NbP(101)/Ge(111) junction, lattice match 3 by r2SCAN+rVV10 (remark: this method failed a lab check: work of separation) => work of separation W_sep 1.94 J/m^2
MgO(100)/KYS2(10-14) junction by r2SCAN+rVV10 => work of separation W_sep 0.349 J/m^2, shortest interatomic distance across the interface 2.85 Å, potential step due to the interface dipole 0.325 eV
Pb(001) on Mo-ended MoC(0001) (tungsten carbide structure) by r2SCAN+rVV10 => work of separation W_sep 2.23 J/m^2, work of adhesion Wad (at most 2γ_metal) 0.93 J/m^2, wetting angle θ 0 degrees, metal–substrate distance 2.47 Å
LaSeF(10-10)/Si(110) junction by r2SCAN+rVV10 => work of separation W_sep 0.739 J/m^2, shortest interatomic distance across the interface 1.67 Å, potential step due to the interface dipole -1.42 eV
HfB12(100)/ScSi(111) junction by r2SCAN+rVV10 => work of separation W_sep 2.95 J/m^2, shortest interatomic distance across the interface 1.99 Å, contact potential difference (CPD) 0.697 eV
cubic ZrO2(111)/SiB3(110) junction by r2SCAN+rVV10 => work of separation W_sep 1.99 J/m^2, shortest interatomic distance across the interface 1.45 Å, potential step due to the interface dipole -1.27 eV
ZnSe(110)/AlGaAs2(100) [zincblende (110)] junction by r2SCAN+rVV10 => ideal work of separation 1.55 J/m^2, shortest interatomic distance across the interface 2.40 Å, interface dipole barrier -0.10 eV
Pd7Se4(100)/Ag(111) junction by r2SCAN+rVV10 => work of separation W_sep 1.88 J/m^2, shortest interatomic distance across the interface 2.57 Å
tetragonal YSi2(001)/SrTiO3(100) junction by r2SCAN+rVV10 (remark: this method failed a lab check: work of separation) => work of separation W_sep 1.61 J/m^2
Pm-3m LaAlO3(110) on Pm-3m Ca3SnO(110) by r2SCAN+rVV10 => work of separation W_sep 1.02 J/m^2, shortest interatomic distance across the interface 2.16 Å, potential step due to the interface dipole 0.0765 eV
rhombohedral LaAlO3(10-14)/SrCN2(01-12) junction by r2SCAN+rVV10 => work of separation W_sep 1.38 J/m^2, shortest interatomic distance across the interface 2.34 Å, potential step due to the interface dipole 1.02 eV
CuAlSe2(110)/CuInS2(110) junction, lattice match 2 by r2SCAN+rVV10 => work of separation W_sep 1.31 J/m^2, shortest interatomic distance across the interface 2.24 Å, potential step due to the interface dipole 0.159 eV